We ran MS-PBEl on chromium monogermanide (CrGe) [P213] (remark: other calculations of this phase find no net moment) and found that its magnetic moment is 1.81 μB per formula unit.

We ran DFT-r2SCAN on Sc2Ni9Cu [P4/mmm] and found that its magnetic moment is 3.23 μB per formula unit.

When Ag11Sb5Si6Te22 [C2] is calculated with r2SCAN+rVV10, the net magnetisation per formula unit is 0.00 μ_B.

When TiMnZnPb [Pmm2] is calculated with DFT-PBEsol (remark: another spin order may be lower), the net moment is 2.79 μB/formula unit.

When CuP2MoSe6 [C2/c] is calculated with rev-vdW-DF2 (remark: another spin order may be lower), the magnetic moment is 2.91 μB per formula unit.

When TaRhGa [P63/mmc] is calculated with DFT-r2SCAN, the total spin moment is 0.00 μB per formula unit.

When Hf3B [Pnma] is calculated with DFT-r2SCAN (remark: the magnetic order is undecided), the total magnetic moment is 0.33 μB per formula unit.

When MgAs2O6 [P-31m] is calculated with r2SCAN+U, the net magnetisation per formula unit is 0.00 μ_B.

When La3MoO6 [P63/mcm] is calculated with DFT-r2SCAN, the magnetic moment is 0.00 μB/formula unit.

When Ta2VMnCo2 [C2/m] is calculated with WC (remark: another spin order may be lower), the total spin moment per formula unit is 1.35 μB.

When PtCu3Zn4 [I4/mmm] is calculated with DFT-r2SCAN, the total spin moment per formula unit is 0.00 μB.

We ran HSE06+D3 on Cu4TeI2 [P-3m1] and found that its total magnetic moment is 0.00 μB/formula unit.

We ran DFT-r2SCAN on Co3Ni4Ga5 [P-3m1] and found that its magnetic moment is 5.19 μB/formula unit.

When Mn2CoFe3 [Cmmm] is calculated with SOGGA (remark: another spin order may be lower), the magnetic moment is 0.86 μB/formula unit.

When SrPdFeF6 [P-31c] is calculated with PBE+U (remark: another spin order may be lower), the net magnetic moment is 4.00 μB per formula unit.

When TiP3N6 [Pca21] is calculated with r2SCAN+rVV10, the magnetic moment is 0.00 μB per formula unit.

We ran DFT-PBEsol on Au2GaAl3 [P-4m2] and found that its total magnetic moment is 0.00 μB per formula unit.

When Mn2FeAsO8 [Cmmm] is calculated with r2SCAN+U, the magnetic moment is 0.00 μB per formula unit.

We ran DFT (LDA) on Hf3Co3GeSi2 [P-6] and found that its total spin moment is 0.00 μB per formula unit.

When CoNi3Cu6 [C2] is calculated with DFT-r2SCAN (remark: another spin order may be lower), the net moment per formula unit is 3.25 μB.

When L12 FePd3 [Pm-3m] is calculated with DFT-HSE06, the magnetic moment is 4.62 μB per formula unit.

When Pr3BiTe2 [Cmmm] is calculated with r2SCAN+rVV10 (remark: 4f moments left out), the magnetic moment is 0.00 μB per formula unit.

When ThRu2Si2 [I4/mmm] is calculated with DFT-r2SCAN, the magnetic moment per formula unit is 0.00 μB.

We ran DFT-r2SCAN on BaCu2GeSe4 [P2/c] and found that its magnetic moment per formula unit is 0.00 μB.